Calculated properties

formula & symmetry & case & method & result \\
\hline
KIF$_{2}$ & P6$_{3}$/mmc & - & PBEsol+D3(BJ) & C$_{44}$ -4.80 GPa \\
W2MoCo & R-3m & - & EAM (force field) & C$_{44}$ 52.51 GPa; ν$_{H}$ 0.360; isotropic aggregate V$_{P}$ 4.178 km s⁻¹; aggregate shear-wave velocity V$_{S}$ 1.956 km s⁻¹; Θ$_{D}$ (elastic) 260.7 K \\
NaPbIrH6 & P3m1 & - & GGA-PBEsol & C$_{44}$ 0.14 GPa \\
MgFe6P4 & P-6m2 & - & SevenNet-0 (machine-learned potential) & C$_{44}$ 64.72 GPa; ν$_{H}$ 0.389 \\
Ti3N4 & R-3m & - & GGA-PBEsol & C$_{44}$ 109.8 GPa; ν$_{H}$ 0.362; isotropic aggregate V$_{P}$ 8.228 km s⁻¹; aggregate shear-wave velocity V$_{S}$ 3.822 km s⁻¹; Θ$_{D}$ (elastic) 601.2 K \\
ScNi$_{2}$Al & P4/mmm & - & PET-OMat-S (machine-learned potential) & C$_{44}$ 66.27 GPa; ν$_{H}$ 0.339; isotropic aggregate V$_{P}$ 5.740 km s⁻¹; aggregate shear-wave velocity V$_{S}$ 2.836 km s⁻¹; Θ$_{D}$ (elastic) 393.9 K \\
CaGeTe$_{2}$ & P4/mmm & - & PET-MAD-S 1.6 (machine-learned potential) & C$_{44}$ 17.19 GPa; ν$_{H}$ 0.231; isotropic aggregate V$_{P}$ 4.054 km s⁻¹; aggregate shear-wave velocity V$_{S}$ 2.399 km s⁻¹; Θ$_{D}$ (elastic) 254.6 K \\
MoIr$_{4}$Al$_{5}$ & P4/mmm & - & MACE-MPA-0 (machine-learned potential) & C$_{44}$ 119.0 GPa; ν$_{H}$ 0.324; isotropic aggregate V$_{P}$ 5.412 km s⁻¹; aggregate shear-wave velocity V$_{S}$ 2.761 km s⁻¹; Θ$_{D}$ (elastic) 384.4 K \\
Zn2Hg3Te5 & I-4m2 & - & Stillinger-Weber (force field) & C$_{44}$ 17.83 GPa; ν$_{H}$ 0.343; isotropic aggregate V$_{P}$ 3.062 km s⁻¹; aggregate shear-wave velocity V$_{S}$ 1.495 km s⁻¹; Θ$_{D}$ (elastic) 158.4 K \\
Ta$_{2}$HfSiC$_{4}$ & P3m1 & on the lattice of Ta2TiSiC4 & PET-OMat-S (machine-learned potential) & C$_{44}$ 42.50 GPa; ν$_{H}$ 0.387; isotropic aggregate V$_{P}$ 5.458 km s⁻¹; aggregate shear-wave velocity V$_{S}$ 2.342 km s⁻¹; Θ$_{D}$ (elastic) 334.4 K \\
Cu$_{6}$AuAl & P$\bar{6}$m2 & - & GGA-PBEsol & C$_{44}$ 39.78 GPa; ν$_{H}$ 0.361; isotropic aggregate V$_{P}$ 4.740 km s⁻¹; aggregate shear-wave velocity V$_{S}$ 2.208 km s⁻¹; Θ$_{D}$ (elastic) 319.4 K \\
Ba$_{2}$HfO$_{4}$ & I4/mmm & - & PET-OMAD-S (machine-learned potential) & C$_{44}$ 44.67 GPa; ν$_{H}$ 0.276; isotropic aggregate V$_{P}$ 5.086 km s⁻¹; aggregate shear-wave velocity V$_{S}$ 2.827 km s⁻¹; Θ$_{D}$ (elastic) 368.9 K \\
Na2AuBr & Fm-3m & - & r²SCAN & C$_{44}$ 3.32 GPa; ν$_{H}$ 0.340; isotropic aggregate V$_{P}$ 2.551 km s⁻¹; aggregate shear-wave velocity V$_{S}$ 1.255 km s⁻¹; Θ$_{D}$ (elastic) 144.7 K \\
Ir$_{2}$PdZn$_{4}$ & I4/mmm & - & PET-OMAD-S (machine-learned potential) & C$_{44}$ 105.2 GPa; ν$_{H}$ 0.305; isotropic aggregate V$_{P}$ 4.660 km s⁻¹; aggregate shear-wave velocity V$_{S}$ 2.469 km s⁻¹; Θ$_{D}$ (elastic) 334.5 K \\
ScNbC$_{2}$ & P6$_{3}$/mmc & - & PET-MAD-S 1.6 (machine-learned potential) & C$_{44}$ 107.1 GPa; ν$_{H}$ 0.270; isotropic aggregate V$_{P}$ 7.987 km s⁻¹; aggregate shear-wave velocity V$_{S}$ 4.484 km s⁻¹; Θ$_{D}$ (elastic) 651.6 K \\
CoNiAl$_{2}$ & I4/mmm & - & PET-OMat-S (machine-learned potential) & C$_{44}$ 126.6 GPa; ν$_{H}$ 0.317; isotropic aggregate V$_{P}$ 6.483 km s⁻¹; aggregate shear-wave velocity V$_{S}$ 3.357 km s⁻¹; Θ$_{D}$ (elastic) 490.6 K \\
V$_{5}$Co & P4/mmm & - & PET-OMat-S (machine-learned potential) & C$_{44}$ 32.22 GPa; ν$_{H}$ 0.394; isotropic aggregate V$_{P}$ 5.923 km s⁻¹; aggregate shear-wave velocity V$_{S}$ 2.482 km s⁻¹; Θ$_{D}$ (elastic) 356.6 K \\
KBa$_{2}$O$_{6}$At & R$\bar{3}$ & - & HSE & C$_{44}$ 8.97 GPa \\
TiNiPd$_{2}$ & P4/mmm & - & EAM (force field) & C$_{44}$ 60.85 GPa; ν$_{H}$ 0.365; isotropic aggregate V$_{P}$ 4.577 km s⁻¹; aggregate shear-wave velocity V$_{S}$ 2.110 km s⁻¹; Θ$_{D}$ (elastic) 288.2 K \\
HgCd$_{2}$SSe$_{2}$ & P3m1 & - & GGA-PBEsol & C$_{44}$ 13.49 GPa; ν$_{H}$ 0.370; isotropic aggregate V$_{P}$ 3.458 km s⁻¹; aggregate shear-wave velocity V$_{S}$ 1.568 km s⁻¹; Θ$_{D}$ (elastic) 175.1 K \\
Y$_{2}$Ti$_{2}$GeSi & P4mm & - & PET-OMat-S (machine-learned potential) & C$_{44}$ 48.76 GPa; ν$_{H}$ 0.264; isotropic aggregate V$_{P}$ 5.397 km s⁻¹; aggregate shear-wave velocity V$_{S}$ 3.056 km s⁻¹; Θ$_{D}$ (elastic) 367.7 K \\
Y$_{3}$AuZn$_{2}$Al$_{3}$ & P$\bar{6}$2m & - & SevenNet-l3i5 (machine-learned potential) & C$_{44}$ 29.15 GPa; ν$_{H}$ 0.364; isotropic aggregate V$_{P}$ 4.075 km s⁻¹; aggregate shear-wave velocity V$_{S}$ 1.881 km s⁻¹; Θ$_{D}$ (elastic) 230.2 K \\
V$_{2}$RuNiSn$_{2}$ & I$\bar{4}$2d & - & MACE-MPA-0 (machine-learned potential) & C$_{44}$ 28.52 GPa; ν$_{H}$ 0.381; isotropic aggregate V$_{P}$ 4.922 km s⁻¹; aggregate shear-wave velocity V$_{S}$ 2.162 km s⁻¹; Θ$_{D}$ (elastic) 278.1 K \\
Sb$_{4}$S$_{3}$SeTe$_{2}$ & R3m & - & PET-MAD-S 1.6+D3(BJ) (machine-learned potential) & C$_{44}$ 22.74 GPa; ν$_{H}$ 0.265 \\